Task: estimate the r2SCAN+SOC result for AlInNa$_{2}$Se$_{4}$ (I$\bar{4}$, tetragonal).
Answer: cell volume 451.4 Å³ and number of atoms in the cell 16